Computed values

Task: estimate the r²SCAN+rVV10 result for MgMn2Au3 (P4/mmm) (remark: not the ground state).
Answer: conventional cell volume 99.70 Å³ and number of formula units Z 1

Q: What does vdW-DF give for SrCu2Sb2 (P4/nmm)?
A: The conventional cell volume is 247.9 Å³ and the number of formula units Z is 2.